Hf8Ni4As3P (Cm) by PBEsol+DMFT => γ 27.38 mJ/(mol K²)
Cu(OH)F (P21/c) by r2SCAN+rVV10 => molar heat capacity at constant volume at 50 K 10.4 J/(mol K), molar heat capacity at constant volume at 100 K 28.4 J/(mol K), molar heat capacity at constant volume at 200 K 52.0 J/(mol K), molar heat capacity at constant volume at 298 K 64.8 J/(mol K), molar heat capacity at constant volume at 600 K 81.6 J/(mol K), molar heat capacity at constant volume at 1000 K 89.2 J/(mol K)
SrLaCu2As2 (P-3m1) by DFT (r2SCAN) => energy above the ground-state hull 78 meV per atom, atomization energy per atom 4.22 eV per atom, density of states at the Fermi level 0.37 per eV per atom, unrenormalised electronic heat capacity coefficient 5.28 mJ/(mol K²), crystallographic density Dx 6.36 g/cm³
Sc2Hf4C3S3 (C2/c) by DFT (r2SCAN) => energy above the ground-state hull 42 meV per atom, atomization energy per atom 6.96 eV per atom, density of states at the Fermi level 0.36 per eV per atom, unrenormalised electronic heat capacity coefficient 10.2 mJ/(mol K²), crystallographic density Dx 8.65 g/cm³, ΔEf with SOC -1.525 eV per atom
FeCr2S4 (C2/m) by PBEsol+DMFT => γ 20.321 mJ/(mol K²)
Pd3Te4 (Fd-3m) by r2SCAN+rVV10 => energy above the ground-state hull 41 meV per atom, atomization energy per atom 3.66 eV per atom, density of states at the Fermi level 0.60 per eV per atom, unrenormalised electronic heat capacity coefficient 9.94 mJ/(mol K²), crystallographic density Dx 7.86 g/cm³, ΔEf with SOC -0.316 eV per atom
Hf4SiAs (P4/mcc) by DFT (r2SCAN) => energy above the ground-state hull 14 meV per atom, atomization energy per atom 6.33 eV per atom, density of states at the Fermi level 0.33 per eV per atom, unrenormalised electronic heat capacity coefficient 4.74 mJ/(mol K²), crystallographic density Dx 12.07 g/cm³, ΔEf with SOC -0.834 eV per atom
YPt2O4 (I41/a) by DFT (r2SCAN) => energy above the ground-state hull 18 meV per atom, atomization energy per atom 5.65 eV per atom, density of states at the Fermi level 0.28 per eV per atom, unrenormalised electronic heat capacity coefficient 4.55 mJ/(mol K²), crystallographic density Dx 10.71 g/cm³, ΔEf with SOC -1.829 eV per atom
LaCo2 (P6/mmm), (11-20) surface, 7.8 Å thick film by PBEsol+DMFT => γ 34.92 mJ/(mol K²)
Mg2AgAu (P4/mmm) by DFT (r2SCAN) => energy above the ground-state hull 17 meV per atom, atomization energy per atom 2.84 eV per atom, density of states at the Fermi level 0.28 per eV per atom, unrenormalised electronic heat capacity coefficient 2.60 mJ/(mol K²), crystallographic density Dx 8.26 g/cm³, ΔEf with SOC -0.421 eV per atom
BaSrPt2 (P-6m2) by DFT (r2SCAN) => energy above the ground-state hull 16 meV per atom, atomization energy per atom 4.68 eV per atom, density of states at the Fermi level 0.23 per eV per atom, unrenormalised electronic heat capacity coefficient 2.12 mJ/(mol K²), crystallographic density Dx 8.79 g/cm³, ΔEf with SOC -0.827 eV per atom
Si0.58Al0.15B0.14Sr0.13O0.69N0.69 glass by r2SCAN+rVV10 (remark: a learned potential made the glass) => vibrational entropy at 300 K 1.61 k_B per atom, ZPVE 103 meV per atom
Tb(SO4)F·H2O (P21/c) by DFT (r2SCAN) => phonon entropy at 50 K 12 J/(mol K), phonon entropy at 100 K 45 J/(mol K), phonon entropy at 200 K 111 J/(mol K), phonon entropy at 298 K 167 J/(mol K), phonon entropy at 600 K 293 J/(mol K), phonon entropy at 1000 K 402 J/(mol K)
β-Ca2SiO4 (P21/c) by DFT (r2SCAN) => phonon entropy at 50 K 5.6 J/(mol K), phonon entropy at 100 K 28.0 J/(mol K), phonon entropy at 200 K 81.2 J/(mol K), phonon entropy at 298 K 127.4 J/(mol K), phonon entropy at 600 K 227.5 J/(mol K), phonon entropy at 1000 K 310.8 J/(mol K); vs experiment: standard entropy = 128 J/(mol K) (β, 298 K)
YPa2O6 (Immm) by DFT (r2SCAN) => energy above the ground-state hull 0.0 meV per atom, atomization energy per atom 7.74 eV per atom, density of states at the Fermi level 0.34 per eV per atom, unrenormalised electronic heat capacity coefficient 7.20 mJ/(mol K²), crystallographic density Dx 9.07 g/cm³, ΔEf with SOC -3.990 eV per atom
Ce2Rh15Si7 (Pm-3m) by DFT (r2SCAN) => energy above the ground-state hull 0.0 meV per atom, atomization energy per atom 6.01 eV per atom, density of states at the Fermi level 0.43 per eV per atom, unrenormalised electronic heat capacity coefficient 24.2 mJ/(mol K²), crystallographic density Dx 9.71 g/cm³